Q: What does r2SCAN+rVV10 give for BaPd2GeSe4 (I-42m)?
A: The ΔEf is -0.8 eV per atom.

Q: What does r2SCAN meta-GGA give for ZnIn8Sn2 (C2/m)?
A: The ΔEf is 0.1 eV per atom.

Q: What does r2SCAN meta-GGA give for LaAlS3 (P21/c)?
A: The ΔEf is -1.8 eV per atom.

Q: What does DFT-LDA give for bismuth(I) iodide (Pm-3m)?
A: The ΔEf is -0.3 eV per atom.
When BiI (C2/m) is measured, the formation enthalpy is -13.33 kcal/mol (298 K).

Q: What does r2SCAN meta-GGA give for LaMgPdGa2 (Imm2)?
A: The ΔEf is -0.7 eV per atom.

Task: estimate the r2SCAN+rVV10 result for GaZr4S8 (R-3m).
Answer: ΔEf -1.6 eV per atom

Task: estimate the r2SCAN meta-GGA result for Sc4In2O (I4/mmm).
Answer: ΔEf -1.3 eV per atom

Q: What does GGA-PBEsol give for K5RbAu4BrCl (Imm2)?
A: The ΔEf is -0.7 eV per atom.

Q: What does r2SCAN meta-GGA give for Ti3Bi (Cmcm)?
A: The ΔEf is -0.2 eV per atom.

Task: estimate the r2SCAN meta-GGA result for K6Na14MgTl18 (Pm-3).
Answer: ΔEf -0.2 eV per atom

Q: What does r2SCAN meta-GGA give for Ag2InBO4 (I-4)?
A: The ΔEf is -1.3 eV per atom.

Task: estimate the HSE06 hybrid DFT result for Sc4TiO4 (I4/m) (remark: doubtful: it includes the strain energy of another functional's geometry).
Answer: ΔEf -2.6 eV per atom

Task: estimate the WC result for ScCu4Al (F-43m).
Answer: ΔEf -0.3 eV per atom

Task: estimate the r2SCAN meta-GGA result for BaScPd2Ga2 (P-3m1).
Answer: ΔEf -0.8 eV per atom

Task: estimate the r2SCAN meta-GGA result for Au2SbP2 (C2/m).
Answer: ΔEf -0.1 eV per atom

Q: What does r2SCAN meta-GGA give for WNiP (P-62m)?
A: The ΔEf is -0.4 eV per atom.

Q: What does GGA-PBEsol give for LiVC2O6 (R-3)?
A: The ΔEf is -1.8 eV per atom.

Q: What does r2SCAN meta-GGA give for Ni4Zn3Ge (I4/mmm)?
A: The ΔEf is -0.2 eV per atom.

Task: estimate the r2SCAN meta-GGA result for K2HfCl2F4 (C2/m).
Answer: ΔEf -3.2 eV per atom

Task: estimate the mBEEF result for TaIr5 (Cmmm).
Answer: ΔEf -0.4 eV per atom

Q: What does r2SCAN meta-GGA give for Th2ZrO6 (Immm)?
A: The ΔEf is -4.0 eV per atom.

Task: estimate the r2SCAN meta-GGA result for Y2SnTe4 (P1) (P1 ordered phase).
Answer: ΔEf -1.3 eV per atom

Task: estimate the r2SCAN meta-GGA result for IrGa2 (Pnma).
Answer: ΔEf -0.5 eV per atom

Task: estimate the r2SCAN meta-GGA result for Tl2Cu2SeS3 (C2).
Answer: ΔEf -0.3 eV per atom

Task: estimate the r2SCAN meta-GGA result for BeAl2Si34C36 (Cm) (NSP calculation).
Answer: ΔEf -0.2 eV per atom

Q: What does HSEsol give for RbScCl3 (Pnma)?
A: The ΔEf is -2.1 eV per atom.

Task: estimate the r2SCAN meta-GGA result for Ag3IrI2F6 (C2/m).
Answer: ΔEf -1.2 eV per atom

Q: What does HSE06 hybrid DFT give for Zr2CSi (Pmc21)?
A: The ΔEf is -0.5 eV per atom.

Task: estimate the r2SCAN+rVV10 result for Li2CdTe2 (P3m1).
Answer: ΔEf -0.9 eV per atom

Q: What does r2SCAN meta-GGA give for Tl2Cr2VSe6 (C2/m)?
A: The ΔEf is -0.8 eV per atom.

Q: What does r2SCAN meta-GGA give for Au2MnSn (P4/mmm)?
A: The ΔEf is -0.1 eV per atom.

Q: What does DFT-LDA give for VWNbRu (F-43m)?
A: The ΔEf is -0.1 eV per atom.